crystal, space group, system, theory, remark, result
Al3GaAs2Sb2, C2, -, PBEsol, -, hole mass (harmonic mean over directions) 0.183 m_e; shear modulus (Hill average) 34.23 GPa; Young's modulus (Hill average) 86.63 GPa; highest zone-centre vibration of the computed cell 350.5 cm⁻¹; energy of mixing from Al2AsSb and Ga2AsSb in the I-42d structure 2.960 meV/atom; Poisson's ratio (Hill average) 0.265
LaRhF₆, R3̄, -, PBEsol, doubtful, hole mass (harmonic mean over directions) 5.270 m_e; Poisson's ratio (Hill average) -0.017; transverse speed of sound in a polycrystal 1.588 km/s
NaBaLaBr6, P3, -0.5% biaxial strain in the (0001) plane, PBEsol, doubtful, hole mass (harmonic mean over directions) 0.809 m_e
SrTa₂S₄O₂, C2, -, r2SCAN+D3(BJ), -, hole mass (harmonic mean over directions) 1.015 m_e
CaB₂GeO₆, R3̄, -, PBEsol, doubtful, hole mass (harmonic mean over directions) 3.143 m_e
C5N4, R3c, -, mTASK, doubtful, hole mass (harmonic mean over directions) 3.727 m_e
Pb₄SSeTe₂, Pmm2, -, MS-B86bl, -, hole mass (harmonic mean over directions) 0.110 m_e
CaBiSe₂Br, C2/m, -0.75% biaxial strain in the (001) plane, N12, -, hole mass (harmonic mean over directions) 1.847 m_e
WO3, P-421m, +1% biaxial strain in the (110) plane, LAK, doubtful, hole mass (harmonic mean over directions) 1.675 m_e
GeAlGaO4, Cc, -, AM05, -, hole mass (harmonic mean over directions) 2.063 m_e
C₆H₇NTe₃, P2₁/m, -, r²SCAN, doubtful, hole mass (harmonic mean over directions) 0.686 m_e
Y4N2Br3Cl3, Cm, -, PBEsol, -, hole mass (harmonic mean over directions) 2.597 m_e; shear modulus (Hill average) 14.55 GPa; Young's modulus (Hill average) 35.42 GPa; highest zone-centre vibration of the computed cell 596.3 cm⁻¹; energy of mixing from Y2NCl3 and Y2NBr3 in the C2/m structure 0.410 meV/atom; Poisson's ratio (Hill average) 0.217
GaSc₂Al₃N₆, P3m1, -, LDA, -, hole mass (harmonic mean over directions) 0.657 m_e
FrFeF₆, R3̄, -, PBEsol, doubtful, hole mass (harmonic mean over directions) 3.882 m_e
GaBrI₂, P1̄, -, r2SCAN+D4, doubtful, hole mass (harmonic mean over directions) 2.184 m_e
Au₂ZnO₄, I4₁/a, -, r²SCAN, -, hole mass (harmonic mean over directions) 0.831 m_e
KRb₂Cu₃P₂, R3̄m, -, PBEsol, -, hole mass (harmonic mean over directions) 1.099 m_e; shear modulus (Hill average) 9.23 GPa; Young's modulus (Hill average) 24.86 GPa; elastic constant C11 42.99 GPa; elastic constant C12 12.63 GPa
NaScSTe, Cc, -, r2SCAN+SOC, -, hole mass (harmonic mean over directions) 0.766 m_e
Mg6STeSe4, C2/m, -, PBEsol, -, hole mass (harmonic mean over directions) 0.368 m_e; shear modulus (Hill average) 42.63 GPa; Young's modulus (Hill average) 104.5 GPa; highest zone-centre vibration of the computed cell 328.0 cm⁻¹; energy of mixing from Mg6SSe5 and Mg6STe5 in the C2/m structure 15.23 meV/atom; Poisson's ratio (Hill average) 0.226
YAuOS, Cmme, "+2% biaxial strain in the (001) plane, other dimensions held", HSE06, doubtful, hole mass (harmonic mean over directions) 0.352 m_e
Cd3SbClI2, Pm, -, PBEsol, -, hole mass (harmonic mean over directions) 0.199 m_e; shear modulus (Hill average) 5.98 GPa; Young's modulus (Hill average) 15.92 GPa; Poisson's ratio (Hill average) 0.330; longitudinal speed of sound in a polycrystal 2.228 km/s
K₂CdGeSe₄, I4̄, -, LAK, -, hole mass (harmonic mean over directions) 0.797 m_e; median energy of the optical transitions 5.886 eV
B₆As₃PSb₂, P1, -, optB86b-vdW, -, hole mass (harmonic mean over directions) 0.245 m_e
RbKBaSrCl₆, R3, -, PBEsol, doubtful, hole mass (harmonic mean over directions) 5.808 m_e